First-principles data

At the r2SCAN+rVV10 level, MgGeSe3 [P21/m] shows an electron effective mass along b of 0.14 m_0, an electron effective mass along a direction 16° from [10−1] of 0.52 m_0 and an electron effective mass along a direction 13° from [101] of 3.4 m_0.

According to r2SCAN, barium bismuth fluoride (BaBiF6) [#166] has a mn* parallel to the (001) plane of 2.9 m_0 and an electron m* (∥ c) of 1.2 m_0.

According to r2SCAN, KAu(IO3)4 [C2] has an electron effective mass along [100] of 2.8 m_0, an electron effective mass along b of 18 m_0 and an effective mass of electrons along the ab-plane normal of 19 m_0.

According to r2SCAN+U, europium nickel vanadium oxide (EuNi2V2O8) [#148] has a mn* parallel to the (001) plane of 4.8 m_0 and an electron m* (∥ c) of 16 m_0.

According to r2SCAN, β-Rb2CO3 [Pnma] has an electron effective mass along [100] of 0.52 m_0, an electron effective mass along b of 0.62 m_0 and an electron m* (∥ c) of 0.64 m_0.

According to r2SCAN+rVV10, AuSbCl6 [#2] has an electron effective mass along a direction 2° from [110] of 0.38 m_0, an electron effective mass along a direction 6° from [1−10] of 2.0 m_0 and an electron effective mass me* at 2° from the (001) normal of 10 m_0.

According to r2SCAN, cadmium zinc sulfide (CdZnS2) [#160] has a mn* parallel to the (001) plane of 0.19 m_0 and an electron m* (∥ c) of 0.18 m_0.

According to r2SCAN, potassium dysprosium erbium oxide (K3Dy2ErO6) [#12] has an electron effective mass me* at 15° from the (001) normal of 0.66 m_0 and an electron mass transverse to that direction of 0.67 m_0.

According to r2SCAN, NaHg2O2Cl [#180] has a mn* parallel to the (001) plane of 0.48 m_0 and an electron m* (∥ c) of 1.2 m_0.

According to r2SCAN+U, Co2O(CO3)2 [C2] has an electron effective mass along b of 41 m_0.

According to r2SCAN+rVV10, rubidium holmium yttrium sulfide (Rb2HoYS4) [#10] has an electron effective mass me* at 5° from the (001) normal of 0.69 m_0 and an electron mass transverse to that direction of 0.51 m_0.

According to r2SCAN, CdGe2O5 [#2] has an electron effective mass along a direction 10° from [1−10] of 0.25 m_0, an electron effective mass along a direction 8° from [111] of 0.27 m_0 and an electron effective mass along a direction 13° from [11−1] of 0.29 m_0.

At the r2SCAN+U+rVV10 level, nickelbischofite (NiCl2·6H2O) shows an electron eff. mass (17° off the (100) normal) of 49 m_0.

At the r2SCAN level, Ca3UO6 [R-3] shows an electron m* (∥ c) of 50 m_0.

At the r2SCAN+rVV10 level, RbNaB2Cl8 [#166] shows a mn* parallel to the (001) plane of 0.77 m_0 and an electron m* (∥ c) of 1.1 m_0.

At the r2SCAN+U level, calcium nickel tungsten oxide (Ca2NiWO6) [#12] shows an electron effective mass along b of 4.6 m_0, an electron effective mass me* at 7° from the (001) normal of 5.2 m_0 and an electron effective mass at 7° from the a axis of 10 m_0.

According to r2SCAN+rVV10, C11H8N4O7 [P-1] has an electron effective mass at 4° from the normal to the ac plane of 4.9 m_0, an electron effective mass me* at 3° from the (001) normal of 9.4 m_0 and an electron effective mass at 3° from the a axis of 25 m_0.

According to r2SCAN+U+rVV10, Hg3MnS2F6 [#164] has a mn* parallel to the (001) plane of 0.67 m_0 and an electron m* (∥ c) of 0.91 m_0.

At the r2SCAN+rVV10 level, barium lanthanum bismuth selenide (BaLaBi2Se6) [#14] shows an electron eff. mass (17° off the (100) normal) of 0.14 m_0, an electron effective mass in a direction tilted 17 degrees from the c axis of 0.67 m_0 and an electron effective mass along b of 30 m_0.

At the r2SCAN level, tantalum tungsten oxide (Ta2W2O11) [#5] shows an electron effective mass along b of 0.96 m_0 and an electron effective mass at 5° from the a axis of 5.8 m_0.

According to r2SCAN, SrPd2S3 [P41212] has a mn* parallel to the (001) plane of 1.2 m_0 and an electron m* (∥ c) of 0.55 m_0.

At the r2SCAN level, Li3CaCrN3 [R-3] shows a mn* parallel to the (001) plane of 2.9 m_0.

According to r2SCAN+U, Li4Mn3Cr(PO4)4 [#6] has an electron effective mass along b of 1.6 m_0 and an electron effective mass along [100] of 49 m_0.

At the r2SCAN+rVV10 level, rubidium silver chloride (Rb4AgCl6) [#128] shows an electron m* (∥ c) of 1.1 m_0.